DFT results

| crystal | symmetry | theory | result |
|---|---|---|---|
| TiTaZn | Cmme, no. 67 | r2SCAN meta-GGA | volume of the conventional unit cell 197.8 Å³; number of atoms in the cell 12; volume per atom 16.48 Å³ |
| Fe13Ga3 | Amm2, no. 38 | r2SCAN meta-GGA | volume of the conventional unit cell 386.7 Å³; number of formula units Z 2; volume per atom 12.08 Å³ |
| GeZn3O4 | P3m1, no. 156 | MACE-MPA-0 (machine-learned potential) | volume of the conventional unit cell 108.3 Å³; number of atoms in the cell 8 |
| Zr2IrSi2 | Immm | r2SCAN meta-GGA | volume of the conventional unit cell 167.2 Å³; number of atoms in the cell 10 |
| hawleyite (cadmium monosulfide) | - | CHGNet 0.3.0+D3(BJ) (machine-learned potential) | volume of the conventional unit cell (8 atoms) 202.5 Å³; volume per atom 25.31 Å³ |
| Ba3InO | Pm-3m, no. 221 | TM | volume of the conventional unit cell (Z = 1) 162.3 Å³; volume per atom 32.47 Å³ |
| HfPd3Zn2 | P4/mmm, no. 123 | r2SCAN meta-GGA | volume of the conventional unit cell (6 atoms) 93.15 Å³ |
| InSbSe | Pm, no. 6 | DFT-LDA | volume of the conventional unit cell (6 atoms) 190.6 Å³ |